Calculated properties

Crystal, Space group, System, Theory, Remark, Result
orthorhombic Zn2TaN3, Cmc21, conduction-band electrons, r2SCAN + spin-orbit coupling, -, max. power factor/τ (T = 300 K) 5.8 ×10¹⁰ W/(m K² s); max. power factor/τ (T = 600 K) 18 ×10¹⁰ W/(m K² s); max. power factor/τ (T = 900 K) 33 ×10¹⁰ W/(m K² s)
tetragonal PtAgCuAl, P42/mmc, -, SevenNet-0 (machine-learned potential), -, minimum optical phonon frequency ω_min at the Γ point (imaginary modes negative) 60.06 cm-1
triclinic Rh(BF4)F2, P-1, -, r2SCAN, -, ρ 4.02 g/cm3; energy relative to competing phases 30 meV atom⁻¹; cohesive energy (E_coh) 4.49 eV per atom
tetragonal ordered Mg0.2Zn0.8Te, I-4, -, HSE06, -, mean atomic volume 29.9 Å^3/atom
monoclinic Er2OBr3, C2/m, -, r2SCAN+rVV10, 4f levels left out, energy above the convex hull 13 meV atom⁻¹; ρ 6.69 g/cm3
orthorhombic Rb2K2SeS, Pmn21, -1% biaxial strain parallel to (010), PBEsol, -, minimum optical phonon frequency ω_min at the Γ point (imaginary modes negative) 47.91 cm-1; average electronic part of the relative permittivity 3.706; long-wavelength refractive index n∞ averaged over polarisation directions 1.925
Ta4C3Si, Pmm2, -, HSE06, -, minimum optical phonon frequency ω_min at the Γ point (imaginary modes negative) 78.51 cm-1
rhombohedral Y8As3PS3, R-3m, -, r2SCAN, -, mean Bader atomic volume of yttrium 18.2 Å³; mean Bader atomic volume of arsenic 33.2 Å³; mean Bader atomic volume of phosphorus 29.9 Å³; mean Bader atomic volume of sulfur 28.7 Å³
monoclinic double perovskite Sr2InNbO6, -, "substitutional Li on the Sr site, under the most favorable growth conditions for the defect", r2SCAN with HSE06 band edges, -, defect formation energy of the +1 charge state for EF at the valence band edge 1.50 eV; defect formation energy of the 0 charge state for EF at the valence band edge 2.37 eV; defect formation energy of the -1 charge state for EF at the valence band edge 3.27 eV
tetragonal La5Sb2Te, P4/mmm, -, r2SCAN, -, incompressibility 55 GPa
Nb7Co6 mu phase, -, -, r2SCAN, -, worst-axis ρ0λ 21.1 ×10⁻¹⁶ Ω m²
rhombohedral Pd6Se, R-3m, -2% [1-100] uniaxial strain, r2SCAN, -, mean atomic volume 15.4 Å^3/atom